Simulation summary

According to r²SCAN, CeCu2Zn3 [P6/mmm, no. 191] has a unit cell volume of 98.28 Å³, a number of atoms in the cell of 6 and a volume per atom of 16.38 Å³.